First-principles data

Within r²SCAN, the sodium beryllium oxide Na6Be8O11 (P-1, triclinic) is found to have an energy separation between the two highest valence bands of 0.02 eV.
C18H12N2S2 (C2, monoclinic) was studied in r²SCAN+rVV10, where its energy separation between the two highest valence bands equals 0.09 eV.
Within r²SCAN+rVV10, the cesium potassium lanthanum chloride CsK2LaCl6 (R3, rhombohedral) is found to have an energy separation between the two highest valence bands of 0.01 eV.
Within r²SCAN, neodymia (Ia-3, cubic) is found to have an energy separation between the two highest valence bands of 0.00 eV.
Within r²SCAN+rVV10, CsDyTe4 (P4/nbm) is found to have an energy separation between the two highest valence bands of 0.77 eV.
Within r²SCAN+rVV10, SmRbGeSe4 (P212121, orthorhombic) is found to have an energy separation between the two highest valence bands of 0.00 eV.
C5H5N3O4 (P21/c, monoclinic) was studied in r²SCAN+rVV10, where its energy separation between the two highest valence bands equals 0.00 eV.
Within r²SCAN, the barium promethium palladium oxide BaPm2PdO5 (P4/mbm, tetragonal) is found to have an energy separation between the two highest valence bands of 0.00 eV.
Within r²SCAN+rVV10, C9H13N3OSSn (P21, monoclinic) is found to have an energy separation between the two highest valence bands of 0.26 eV.
CdAg2SiTeSe3 (Cm, monoclinic) was studied in r²SCAN+rVV10, where its energy separation between the two highest valence bands equals 0.17 eV.
Within r²SCAN+rVV10, TlSbH2F8 (C2/m, monoclinic) is found to have an energy separation between the two highest valence bands of 1.37 eV.
NbICl3 (Immm, orthorhombic) was studied in r²SCAN+rVV10, where its energy separation between the two highest valence bands equals 0.57 eV.